First-principles data

BeZn2Te3 (P3m1) by DFT-HSE06 → unit cell volume 160.4 Å³, number of atoms in the cell 6
ScAu2Sn (P4/mmm) by PET-OMat-S (machine-learned potential) → unit cell volume 80.61 Å³, number of formula units Z 1, volume per atom 20.15 Å³
MgCoO2 (Cm) by SevenNet-l3i5 (machine-learned potential) → unit cell volume (Z = 6) 293.4 Å³
TaMo2 intermetallic (No. 139) by PET-OMAD-S (machine-learned potential) → unit cell volume 96.06 Å³, number of formula units Z 2, volume per atom 16.01 Å³
calcium vanadium oxide (Ca3VO4) (No. 65) by PBEsol+U (remark: not the ground state) → unit cell volume 200.6 Å³, number of atoms in the cell 16, volume per atom 12.54 Å³
sodium lithium iodide (NaLi4I5) (No. 36) by r²SCAN+rVV10 → unit cell volume 1357 Å³, number of atoms in the cell 40
Ga2Al2NP3 (Cm) by GFN1-xTB (tight binding) → unit cell volume (Z = 2) 311.1 Å³
cubic RbCdF3 by DFT-PBEsol → unit cell volume (Z = 1) 86.34 Å³